DFT results

Compound  Symmetry  Method  Result
HfZrPt2Ga4  No. 38  DFT (PBEsol)  volume of the unit cell 262.6 Å³; number of atoms in the cell 16; volume per atom 16.42 Å³
In2BiSe  No. 12  DFT (PBEsol)  volume of the unit cell (8 atoms) 218.0 Å³
NbSbS2  P-6m2  DFT-LDA  volume of the unit cell 79.84 Å³; number of formula units Z 1; volume per atom 19.96 Å³
Mn3Fe7Co2Pd2  No. 99  SevenNet-l3i5 (machine-learned potential)  volume of the unit cell 165.8 Å³; number of formula units Z 1; volume per atom 11.84 Å³
LiMnAs  No. 189  r2SCAN meta-GGA  volume of the unit cell 152.1 Å³; number of formula units Z 3
Zn2InAl2  No. 139  r2SCAN+SOC  volume of the unit cell 183.0 Å³; number of atoms in the cell 10
LaNbO4  No. 115  DFT (PBE)  volume of the unit cell (Z = 1) 77.40 Å³; volume per atom 12.90 Å³
WHf4C5  No. 166  SevenNet-0 (machine-learned potential)  volume of the unit cell (hexagonal axes, 30 atoms) 362.1 Å³; volume per atom 12.07 Å³
TiTeSe4  No. 12  optB86b-vdW  volume of the unit cell (Z = 4) 616.6 Å³; volume per atom 25.69 Å³
Sc3CHS2  R3m  r2SCAN+rVV10  volume of the unit cell (hexagonal axes) 293.8 Å³; number of atoms in the cell 21; volume per atom 13.99 Å³
Ag2Ga2S3Te  C2  DFT (PBEsol)  volume of the unit cell 366.5 Å³; number of atoms in the cell 16; volume per atom 22.90 Å³
Cd3Ga2  P-3m1  PET-OMat-S (machine-learned potential)  volume of the unit cell 119.0 Å³; number of atoms in the cell 5; volume per atom 23.81 Å³
Ca4SeSF4  No. 65  r2SCAN+SOC  volume of the unit cell (20 atoms) 339.5 Å³
BeCu2GeTe4  No. 121  r2SCAN meta-GGA  volume of the unit cell 411.0 Å³; number of atoms in the cell 16; volume per atom 25.69 Å³
Ni4IrPd3  No. 139  r2SCAN meta-GGA  volume of the unit cell 205.8 Å³; number of formula units Z 2
La3Si2  P4/mbm  MS2  volume of the unit cell (10 atoms) 275.2 Å³; volume per atom 27.52 Å³
W3NbC2Si2  P3m1  PET-OMat-S (machine-learned potential)  volume of the unit cell 105.9 Å³; number of formula units Z 1
HfZrO2F4  No. 5  r2SCAN meta-GGA  volume of the unit cell 206.2 Å³; number of formula units Z 2; volume per atom 12.89 Å³
Lu2CCl2  No. 166  r2SCAN+rVV10  volume of the unit cell (hexagonal axes) 300.3 Å³; number of atoms in the cell 15
HgVF6  No. 2  r2SCAN+U  volume of the unit cell 111.9 Å³; number of atoms in the cell 8
tetragonal zircon BiVO4  No. 141  r2SCAN meta-GGA  volume of the unit cell (24 atoms) 344.8 Å³; volume per atom 14.37 Å³
MoMn2Pd9  P4/mmm  r2SCAN meta-GGA  volume of the unit cell (12 atoms) 178.6 Å³
SrV3Si2  No. 12  r2SCAN meta-GGA  volume of the unit cell 2417 Å³; number of formula units Z 20; volume per atom 20.14 Å³
rock-salt GaN  Fm-3m  GFN1-xTB (tight binding)  volume of the unit cell 88.12 Å³; number of atoms in the cell 8